Calculated properties

| crystal | symmetry | functional | remark | result |
|---|---|---|---|---|
| spinel magnesium scandium selenide | - | HSE06+SOC | - | undoped Seebeck coefficient at 900 K in the density-of-states scattering model -736 uV/K |
| bismuth telluride | R3m | r2SCAN+SOC | The undoped crystal's own electrons and holes change the coefficient by 10 μV/K or more up to 10¹⁸ per cm³ at 300 K, up to 10²⁰ at 600 K and up to 10²⁰ at 900 K, and the second set's often at heavier doping and lower temperature too. Those values, of which some even have their sign reversed, hang on the gap, and on giving electrons and holes the same relaxation time. r2SCAN usually makes a gap too narrow. HSE06 gives these bands a gap of 0.25 eV | undoped Seebeck coefficient at 300 K in the density-of-states scattering model -371 uV/K; undoped Seebeck coefficient at 600 K in the density-of-states scattering model -228 uV/K; undoped Seebeck coefficient at 900 K in the density-of-states scattering model -175 uV/K |
| chalcopyrite CuBSe2 | I-42d | r2SCAN+SOC | - | undoped Seebeck coefficient at 900 K in the density-of-states scattering model -552 uV/K |
| BaPt | P63/mmc | r2SCAN+SOC | The undoped crystal's own electrons and holes change the coefficient by 10 μV/K or more up to 10²¹ per cm³ at 300 K, up to 10²¹ at 600 K and up to 10²¹ at 900 K, and the second set's often at heavier doping and lower temperature too. Those values, of which some even have their sign reversed, hang on the overlap, and on giving electrons and holes the same relaxation time. HSE06 gives these bands no gap | undoped Seebeck coefficient at 300 K in the density-of-states scattering model -3 uV/K; undoped Seebeck coefficient at 600 K in the density-of-states scattering model 4 uV/K; undoped Seebeck coefficient at 900 K in the density-of-states scattering model 8 uV/K |
| Nb3TeI7 | P3m1 | HSE06+SOC | - | undoped Seebeck coefficient at 600 K in the density-of-states scattering model -298 uV/K; undoped Seebeck coefficient at 900 K in the density-of-states scattering model -301 uV/K |
| Zr3Al4C6 | R-3m | HSE06+SOC | - | undoped Seebeck coefficient at 300 K in the density-of-states scattering model -20 uV/K; undoped Seebeck coefficient at 600 K in the density-of-states scattering model -29 uV/K; undoped Seebeck coefficient at 900 K in the density-of-states scattering model -38 uV/K |
| Mo3Se4S2 | P3m1 | r2SCAN+SOC | The undoped crystal's own electrons and holes change the coefficient by 10 μV/K or more up to 10¹⁸ per cm³ at 600 K and up to 10¹⁹ at 900 K, and the second set's often at heavier doping and lower temperature too. Those values, of which some even have their sign reversed, hang on the gap, and on giving electrons and holes the same relaxation time. r2SCAN usually makes a gap too narrow. HSE06 gives these bands a gap of 0.83 eV | undoped Seebeck coefficient at 300 K in the density-of-states scattering model -338 uV/K; undoped Seebeck coefficient at 600 K in the density-of-states scattering model -304 uV/K; undoped Seebeck coefficient at 900 K in the density-of-states scattering model -252 uV/K |
| BaErCuS3 | Cmcm | r2SCAN+SOC | - | undoped Seebeck coefficient at 900 K in the density-of-states scattering model -735 uV/K |
| PtSi3As2 | P1 | r2SCAN+SOC | The undoped crystal's own electrons and holes change the coefficient by 10 μV/K or more up to 10¹⁸ per cm³ at 600 K and up to 10¹⁹ at 900 K, and the second set's often at heavier doping and lower temperature too. Those values, of which some even have their sign reversed, hang on the gap, and on giving electrons and holes the same relaxation time. r2SCAN usually makes a gap too narrow. HSE06 gives these bands a gap of 0.76 eV | undoped Seebeck coefficient at 300 K in the density-of-states scattering model -579 uV/K; undoped Seebeck coefficient at 600 K in the density-of-states scattering model -357 uV/K; undoped Seebeck coefficient at 900 K in the density-of-states scattering model -251 uV/K |
| Cu2InAlSe4 | I-4 | r2SCAN+SOC | The undoped crystal's own electrons and holes change the coefficient by 10 μV/K or more up to 10¹⁸ per cm³ at 600 K and up to 10¹⁹ at 900 K, and the second set's often at heavier doping and lower temperature too. Those values, of which some even have their sign reversed, hang on the gap, and on giving electrons and holes the same relaxation time. r2SCAN usually makes a gap too narrow. HSE06 gives these bands a gap of 1.42 eV | undoped Seebeck coefficient at 600 K in the density-of-states scattering model -508 uV/K; undoped Seebeck coefficient at 900 K in the density-of-states scattering model -316 uV/K |
| PtGeSe4 | C2/m | HSE06+SOC | - | undoped Seebeck coefficient at 600 K in the density-of-states scattering model 646 uV/K; undoped Seebeck coefficient at 900 K in the density-of-states scattering model 470 uV/K |
| TiFeCoGa | F-43m | r2SCAN+SOC | The undoped crystal's own electrons and holes change the coefficient by 10 μV/K or more up to 10¹⁹ per cm³ at 300 K, up to 10²⁰ at 600 K and up to 10²⁰ at 900 K, and the second set's often at heavier doping and lower temperature too. Those values hang on the gap, and on giving electrons and holes the same relaxation time. HSE06 gives these bands a gap of 1.01 eV | undoped Seebeck coefficient at 300 K in the density-of-states scattering model 148 uV/K; undoped Seebeck coefficient at 600 K in the density-of-states scattering model 108 uV/K; undoped Seebeck coefficient at 900 K in the density-of-states scattering model 86 uV/K |
| Ca2ZnSbN | P4/mmm | HSE06+SOC | - | undoped Seebeck coefficient at 300 K in the density-of-states scattering model -7 uV/K; undoped Seebeck coefficient at 600 K in the density-of-states scattering model -29 uV/K; undoped Seebeck coefficient at 900 K in the density-of-states scattering model -35 uV/K |
| Ag2ZnSiO4 | I-4 | r2SCAN+SOC | The undoped crystal's own electrons and holes change the coefficient by 10 μV/K or more up to 10¹⁸ per cm³ at 600 K and up to 10¹⁹ at 900 K, and the second set's often at heavier doping and lower temperature too. Those values, of which some even have their sign reversed, hang on the gap, and on giving electrons and holes the same relaxation time. r2SCAN usually makes a gap too narrow. HSE06 gives these bands a gap of 2.06 eV | undoped Seebeck coefficient at 600 K in the density-of-states scattering model -656 uV/K; undoped Seebeck coefficient at 900 K in the density-of-states scattering model -419 uV/K |
| GaAlP2 | P-4m2 | r2SCAN+SOC | - | undoped Seebeck coefficient at 900 K in the density-of-states scattering model -352 uV/K |
| luzonite-type InGa3P4 | - | r2SCAN+SOC | - | undoped Seebeck coefficient at 900 K in the density-of-states scattering model -790 uV/K |